With r2SCAN+rVV10, we obtain for an orthorhombic ZrO$_{2}$ (210)/orthorhombic AlGaN$_{2}$ (100) [wurtzite (11-20)] stack a work of interfacial separation of 2.13 J/m^2, a minimum interfacial distance of 1.81 angstrom and an interfacial dipole of -0.513 eV.

Calculations on a rhombohedral LaAlO$_{3}$ (0001)/hexagonal WS$_{2}$ (0001) stack with r2SCAN+rVV10 yield a work of interfacial separation of 0.36 J/m^2, a minimum interfacial distance of 2.93 angstrom and an interfacial dipole of -0.11 eV.

Calculations on a cubic NaCl (110)/trigonal BeF$_{2}$ (10-11) stack with r2SCAN+rVV10 yield a work of interfacial separation of 0.516 J/m^2, a minimum interfacial distance of 1.98 angstrom and an interfacial dipole of -0.358 eV.

With r2SCAN+rVV10, we obtain for Fm-3m Co2MnSi(111) on Pnma Ni2Ge(100) a work of interfacial separation of 4.47 J/m^2, a minimum interfacial distance of 2.33 angstrom and a work function difference (Co$_{2}$MnSi minus Ni$_{2}$Ge) of -0.70 eV.

With r2SCAN+rVV10, we obtain for a cubic Mo$_{3}$Al$_{2}$C (100)/cubic FeNi$_{3}$ (100) stack a work of interfacial separation of 4.18 J/m^2, a minimum interfacial distance of 1.94 angstrom and a work function difference (Mo$_{3}$Al$_{2}$C minus FeNi$_{3}$) of -0.67 eV.

With r2SCAN+rVV10, we obtain for a hexagonal AlTi$_{4}$N$_{3}$ (0001)/cubic ZrC (100) stack a work of interfacial separation of 3.58 J/m^2, a minimum interfacial distance of 2.18 angstrom and a work function difference (AlTi$_{4}$N$_{3}$ minus ZrC) of 0.72 eV.

Calculations on a rhombohedral PdCoO$_{2}$ (01-15)/rhombohedral Bi$_{2}$Se$_{3}$ (0001) stack with r2SCAN+rVV10 (remark: this method failed a lab check: work of separation) yield a work of interfacial separation of 1.33 J/m^2.

With r2SCAN+rVV10, we obtain for a tetragonal FePt (101)/rhombohedral PdCoO$_{2}$ (01-12) stack a work of interfacial separation of 2.46 J/m^2, a minimum interfacial distance of 1.90 angstrom and a work function difference (FePt minus PdCoO$_{2}$) of -0.269 eV.

Calculations on Bi(0001) on B-ended VB2(0001) (aluminium diboride structure) with r2SCAN+rVV10 yield a work of separation (WoS) of 1.00 J/m^2, a work of adhesion W$_{ad}$ (at most 2γ_metal) of 0.62 J/m^2, a contact angle of 0 degrees and a metal–substrate distance of 2.51 angstrom.

With r2SCAN+rVV10, we obtain for a cubic Cu (111)/cubic ScAl$_{3}$ (111) stack a work of interfacial separation of 3.04 J/m^2, a minimum interfacial distance of 2.39 angstrom and a work function difference (Cu minus ScAl$_{3}$) of 0.573 eV.

With r2SCAN+rVV10, we obtain for Pm-3m LaAlO3(100) on I4/mmm SrO2(001) a work of interfacial separation of 0.99 J/m^2, a minimum interfacial distance of 1.79 angstrom and an interfacial dipole of 0.45 eV.

With r2SCAN+rVV10, we obtain for a rhombohedral Ba$_{3}$V$_{2}$O$_{8}$ (0001)/rhombohedral AlF$_{3}$ (10-11) stack a work of interfacial separation of 0.18 J/m^2, a minimum interfacial distance of 2.85 angstrom and an interfacial dipole of -0.29 eV.

With r2SCAN+rVV10, we obtain for Fm-3m Pd(100) on P-3m1 SnSe2(0001) (remark: this method failed a lab check: work of separation) a work of interfacial separation of 2.15 J/m^2.

Calculations on a cubic Ta (110)/trigonal Zr$_{5}$Te$_{6}$ (10-10) stack with r2SCAN+rVV10 yield a work of interfacial separation of 2.75 J/m^2, a minimum interfacial distance of 2.69 angstrom and a work function difference (Ta minus Zr$_{5}$Te$_{6}$) of 0.769 eV.

Calculations on a tetragonal ZrO$_{2}$ (100)/orthorhombic YBO$_{3}$ (100) stack with r2SCAN+rVV10 yield a work of interfacial separation of 1.72 J/m^2, a minimum interfacial distance of 2.21 angstrom and an interfacial dipole of 0.50 eV.

Calculations on a cubic PrPt$_{2}$ (111)/hexagonal TaS$_{2}$ (0001) stack with r2SCAN+rVV10 yield a work of interfacial separation of 2.53 J/m^2, a minimum interfacial distance of 2.54 angstrom and a work function difference (PrPt$_{2}$ minus TaS$_{2}$) of -2.29 eV.

Calculations on a hexagonal V$_{2}$AlC (0001)/cubic TiN (100) stack with r2SCAN+rVV10 yield a work of interfacial separation of 3.06 J/m^2, a minimum interfacial distance of 2.05 angstrom and a work function difference (V$_{2}$AlC minus TiN) of 1.97 eV.

Calculations on Ia-3 Sc2O3(110) on P-4m2 Si3Ge(112) [diamond structure (110)] with r2SCAN+rVV10 yield a work of interfacial separation of 1.17 J/m^2, a minimum interfacial distance of 1.69 angstrom and an interfacial dipole of -2.18 eV.

Calculations on a rhombohedral GeSb$_{2}$Te$_{4}$ (0001)/hexagonal InN (0001)A stack with r2SCAN+rVV10 yield a work of interfacial separation of 1.07 J/m^2 and a minimum interfacial distance of 2.03 angstrom.

With r2SCAN+rVV10, we obtain for an orthorhombic CaNb$_{2}$O$_{4}$ (100)/orthorhombic SrZrO$_{3}$ (010) stack a work of interfacial separation of 1.04 J/m^2, a minimum interfacial distance of 2.11 angstrom and an interfacial dipole of 1.07 eV.

Calculations on an orthorhombic SrGd$_{2}$O$_{4}$ (001)/orthorhombic Ag$_{2}$O$_{3}$ (010) stack with r2SCAN+rVV10 yield a work of interfacial separation of 2.25 J/m^2, a minimum interfacial distance of 1.97 angstrom and an interfacial dipole of -1.91 eV.

Calculations on a cubic BaS (100)/tetragonal HfSiO$_{4}$ (110) stack with r2SCAN+rVV10 yield a work of interfacial separation of 0.361 J/m^2, a minimum interfacial distance of 2.84 angstrom and an interfacial dipole of -0.327 eV.

With r2SCAN+rVV10, we obtain for a cubic BaNbO$_{3}$ (111)/hexagonal Pd$_{2}$Si (11-21) stack a work of interfacial separation of 3.38 J/m^2, a minimum interfacial distance of 2.62 angstrom and a work function difference (BaNbO$_{3}$ minus Pd$_{2}$Si) of -0.94 eV.

With r2SCAN+rVV10, we obtain for Fm-3m CaF2(111) on Cmc21 Cs2S3(110) a work of interfacial separation of 0.275 J/m^2, a minimum interfacial distance of 2.82 angstrom and an interfacial dipole of 0.367 eV.

With r2SCAN+rVV10, we obtain for a cubic CoSi (100)/cubic ZnSe (110) stack (remark: this method failed a lab check: work of separation) a work of interfacial separation of 0.97 J/m^2.

Calculations on NiAl (110) deposited on B-terminated YB$_{2}$ (0001) (aluminium diboride type) with r2SCAN+rVV10 yield a work of separation (WoS) of 4.40 J/m^2, a work of adhesion W$_{ad}$ (at most 2γ_metal) of 4.00 J/m^2, a contact angle of 0 degrees and a metal–substrate distance of 1.78 angstrom.

Calculations on a monoclinic InTaO$_{4}$ (110)/cubic Y$_{2}$O$_{3}$ (110) stack with r2SCAN+rVV10 yield a work of interfacial separation of 2.70 J/m^2, a minimum interfacial distance of 1.97 angstrom and an interfacial dipole of 2.09 eV.

Calculations on Pb(111) on SnO2(101) (rutile structure) with r2SCAN+rVV10 (remark: this method failed a lab check: a work of adhesion's change between two substrates) yield a work of separation (WoS) of 1.00 J/m^2, a work of adhesion W$_{ad}$ (at most 2γ_metal) of 0.93 J/m^2 and a contact angle of 0 degrees.

With r2SCAN+rVV10, we obtain for an orthorhombic Pd$_{7}$Se$_{4}$ (010)/rhombohedral Bi$_{2}$Se$_{3}$ (0001) stack (remark: this method failed a lab check: work of separation) a work of interfacial separation of 0.71 J/m^2.

Calculations on Fm-3m KCl(100) on P4/nmm NaMgAs(001) with r2SCAN+rVV10 yield a work of interfacial separation of 0.537 J/m^2, a minimum interfacial distance of 2.67 angstrom and an interfacial dipole of 0.0990 eV.

Calculations on a hexagonal C (0001)/rhombohedral Sb (0001) stack with r2SCAN+rVV10 yield a work of interfacial separation of 0.291 J/m^2, a minimum interfacial distance of 3.78 angstrom and a work function difference (C minus Sb) of 0.186 eV.

Calculations on P6/mmm YCo5(10-10) on R-3 CaPtF6(01-12) with r2SCAN+rVV10 (remark: this method failed a lab check: work of separation) yield a work of interfacial separation of 4.34 J/m^2.